DFT results

According to HSE, a Li atom occupying a Sr lattice site (Li_Sr) in SnSrO3 [Imma, no. 74] (remark: The perfect crystal gains by a distortion that a defect or a carrier set off in another calculation, so it is probably unstable at 0 K, and these numbers are for the undistorted form) has a (0/-1) charge transition level above the VBM of 0.67 eV and a (0/-1) charge transition level below the CBM of 2.80 eV.